Computed values

formula	space group	theory	result
Ba4 Fe2 O7	P4/mmm	r2SCAN+U	unit cell volume (13 atoms) 215.3 Å³
half-Heusler YbPdBi	-	MACE-MPA-0 (machine-learned potential)	unit cell volume (12 atoms) 303.5 Å³